MgHg5S6 in Cm by PET-OMat-S (machine-learned potential) → unit cell volume (24 atoms) 631.4 Å³
Na2MnP2O7 in P1 by r2SCAN+U → unit cell volume (48 atoms) 606.2 Å³
LaAgNb4O12 (lanthanum silver niobium oxide) in P1, #1 by r²SCAN → unit cell volume 243.4 Å³, number of formula units Z 1
ZnBe3Se4 (zinc beryllium selenide) in P-4m2, #115 by r2SCAN+rVV10 → unit cell volume (8 atoms) 146.7 Å³
YAgTe2 (yttrium silver telluride) in P-3m1, #164 by r2SCAN+rVV10 → unit cell volume (Z = 2) 246.0 Å³, volume per atom 30.75 Å³
MgCoO2 in Pmmm by rigid-ion Morse (force field) → unit cell volume 38.15 Å³, number of atoms in the cell 4, volume per atom 9.539 Å³
Sc7InO12 (scandium indium oxide) in Pm, #6 by GGA-PBEsol → unit cell volume 207.6 Å³, number of formula units Z 1, volume per atom 10.38 Å³
YPt3As (yttrium platinum arsenide) in I4mm, #107 by MACE-MPA-0 (machine-learned potential) → unit cell volume (Z = 2) 187.1 Å³
Hf-Re-Ir compound Hf2Re3Ir in P6_3/mmc, #194 by r²SCAN → unit cell volume 406.6 Å³, number of formula units Z 4, volume per atom 16.94 Å³
YAgO3 in P63cm by SCAN → unit cell volume (Z = 6) 408.4 Å³, volume per atom 13.61 Å³
Ti2PN in P6_3/mmc, #194 by r2SCAN+rVV10 → unit cell volume 193.6 Å³, number of atoms in the cell 16
NaOCN in Cm, #8 by r²SCAN → unit cell volume (Z = 2) 109.9 Å³
Au-Cu compound AuCu4 in Immm, #71 by GGA-PBEsol → unit cell volume 125.5 Å³, number of formula units Z 2
Sr2ZrPdO6 (strontium zirconium palladium oxide) in Fm-3m, #225 by LC-ωPBE → unit cell volume (40 atoms) 509.3 Å³
SrCa3Cu4N4 (strontium calcium copper nitride) in P-42m, #111 by r²SCAN → unit cell volume (12 atoms) 188.3 Å³, volume per atom 15.69 Å³
HfTiCu2Ge2 (hafnium titanium copper germanide) in Cmmm, #65 by GGA-PBEsol → unit cell volume 358.8 Å³, number of atoms in the cell 24, volume per atom 14.95 Å³